First-principles data

formula	symmetry	functional	abs. cross section per particle volume (small sphere in water, 400–700 nm) [μm²/μm³]	abs. cross section per particle volume (small sphere in water, 700–1350 nm) [μm²/μm³]
ZrPt2Cu	No. 59	r²SCAN	12	4.8
Ca2AuZn5	No. 63	r²SCAN	21	3.2
Ti3Ta3Ge4	No. 38	r²SCAN	14	4.9
TlSr4Al2O9	No. 139	r²SCAN	3.9	5.9